Simulation summary

Q: What does r2SCAN give for Ni3AgIn4 (P4/mmm) (P4/mmm order with 50% unlike pairs)?
A: The D_calc is 9.472 g/cm^3 and the average distance from each atom to its closest neighbor is 2.739 angstrom.

Q: What does r2SCAN+rVV10 give for NaPb2GaBr6 (R3)?
A: The effective mass of electrons in the (001) plane is 1.1 m_0 and the me* along c is 1.0 m_0.

Task: estimate the r2SCAN result for 193Ir Mössbauer spectroscopy of YIr2Ga2 (I4/mmm, #139).
Answer: Ir isomer shift relative to Ir metal 1.25 mm/s

Q: What does r2SCAN+SOC give for electrons in BaMg(SO4)2 (R-3)?
A: The peak thermoelectric power factor per relaxation time at 300 K is 7.5 ×10¹⁰ W/(m K² s), the peak thermoelectric power factor per relaxation time at 600 K is 16 ×10¹⁰ W/(m K² s) and the peak thermoelectric power factor per relaxation time at 900 K is 24 ×10¹⁰ W/(m K² s).

Task: estimate the r2SCAN+U+rVV10 result for MoO(PO4) (P4/n, #85).
Answer: √⟨u²⟩ per Cartesian component for Mo at 0 K 0.032 angstrom, √⟨u²⟩ per Cartesian component for P at 0 K 0.038 angstrom and √⟨u²⟩ per Cartesian component for O at 0 K 0.057 angstrom

Q: What does HSE06 give for Ag8Se (I4/mmm, #139)?
A: The calculated Eg is 0.00 eV.

Q: What does r2SCAN give for K2NaIrH6 (Fm-3m)?
A: The total (electronic + ionic) dielectric constant is 7.9.

Task: estimate the r2SCAN result for SmAgPb (P63mc, #186) (remark: doubtful).
Answer: density of states N(E) averaged over approximately EF ± 0.2 eV 1.843 states/eV per atom